Computed values

Task: estimate the r2SCAN result for tetragonal LaAu5Ga2Sn (space group P4/mmm).
Answer: hull distance 38 meV/atom, atomisation energy per atom 3.77 eV/atom, DOS at the Fermi level 0.38 per eV per atom, Sommerfeld constant without mass enhancement 8.10 mJ/(mol K²), density 12.65 g/cm^3 and heat of formation with spin-orbit effects included -0.439 eV/atom